Calculated properties

Within r2SCAN+rVV10, R-3m RbNdS2(10-14) on Pm-3m BaSnO3(110) is found to have a work per unit area to separate the interface into two free surfaces of 0.799 J m⁻², a shortest interfacial contact distance of 2.38 Å and an interface dipole of -0.377 eV. Within DFT (r2SCAN), Ba2SmReO6 [Fm-3m, cubic] (remark: 4f levels left out) is found to have a theoretical E_g of 0.00 eV. Within DFT (r2SCAN), Sc4B3Bi [Pcca, orthorhombic] is found to have a ΔE_f of -0.68 eV atom⁻¹. Within DFT (r2SCAN), BaAg3Ga2 [C2/m] is found to have an unscreened intraband plasma energy of 3.76 eV, a minimum unscreened plasma energy over polarizations of 2.89 eV, a lowest plasmon energy ħω_pl of 8.73 eV, a plasmonic FOM (−Re ε/Im ε) at 633 nm of 0.94, a solar absorptance α_s (opaque) of 32 % and a light transmittance τ_v of a 10 nm layer of 37 %. Within DFT (r2SCAN), Sc10Sn3Bi3 [P-62m] is found to have a net spin moment μ_S from a spin-orbit calculation of 4.13 μB per formula unit. CaGeN [P4/nmm] was studied in DFT (r2SCAN), where its magnetic moment per atom equals 0.00 μ_B/atom. The V_K defect in K2Si2O5 [Cc, monoclinic] (4a site at (0.16, 0.22, 0.6)) was studied in r2SCAN with HSE06 band edges (remark: further charges may be stable), where its zero-phonon transition energy for electron capture by the q = 0 defect equals 4.16 eV, its Franck-Condon shift d_FC for capture of an electron by a center of charge 0 equals 1.40 eV, its ⟨ħω⟩ (e⁻ capture, initial q = 0) equals 84 meV, its configuration-coordinate crossing-point barrier for electron capture by the 0 charge state equals 1.37 eV, its vertical emission energy for radiative electron capture by the 0 state equals 2.76 eV and its full width at half maximum of the emission band at 300 K for electron capture at charge 0 equals 0.84 eV. cubic antiperovskite Mg3SbN was studied in DFT (r2SCAN), where its shear modulus of elasticity equals 68.4 GPa, its Young's modulus E equals 162 GPa, its Poisson ratio (ν) equals 0.19, its crystal density equals 4.23 g/cm³, its B equals 86.2 GPa and its universal anisotropic index equals 0.18.